DFT results

At the DFT (PBEsol) level, Al3MnY3Ge2 (P-62m, #189) shows a V/N of 19 Å³ per atom.